First-principles data

We ran r2SCAN on tetragonal CuGaGeS<sub>4</sub> in I-4 and found that its largest longitudinal e is 0.14 C/m², its largest longitudinal d is 1.5 pC/N, its largest shear d is 2.7 pC/N, its size of hydrostatic d is 0.0 pC/N, its largest longitudinal g is 17.9 mV m/N and its largest thickness coupling k2 is 0.2 %.
We ran r2SCAN on Cu2ZnGeTeS3 in Cm and found that its largest longitudinal e is 0.08 C/m², its largest longitudinal d is 1.4 pC/N, its largest shear d is 2.5 pC/N, its size of hydrostatic d is 0.4 pC/N, its largest longitudinal g is 12.8 mV m/N and its largest thickness coupling k2 is 0.1 %.
When tetragonal GaTaO<sub>4</sub> in I4<sub>1</sub>md is calculated with r2SCAN, the largest longitudinal e is 0.91 C/m², the largest longitudinal d is 2.3 pC/N, the largest shear d is 3.7 pC/N, the size of hydrostatic d is 1.7 pC/N, the largest longitudinal g is 10.7 mV m/N and the largest thickness coupling k2 is 0.9 %.
We ran r2SCAN on tetragonal ordered Cu<sub>3</sub>Ta<sub>0.5</sub>Nb<sub>0.5</sub>S<sub>4</sub> in P-4m2 and found that its largest longitudinal e is 0.11 C/m², its largest longitudinal d is 2.9 pC/N, its largest shear d is 5.0 pC/N, its size of hydrostatic d is 0.0 pC/N, its largest longitudinal g is 51.1 mV m/N and its largest thickness coupling k2 is 0.3 %.